Computed values

La<sub>3</sub>Au<sub>2</sub>In<sub>4</sub> (space group C2/m) by r2SCAN → Fermi-level DOS projected onto La 5d orbitals (per eV per La atom) 1.04, Fermi-level DOS projected onto La 4f orbitals (per eV per La atom) 0.085, Fermi-level DOS projected onto Au 5d orbitals (per eV per Au atom) 0.075, Fermi-level DOS projected onto In 5s orbitals (per eV per In atom) 0.030, Fermi-level DOS projected onto In 5p orbitals (per eV per In atom) 0.26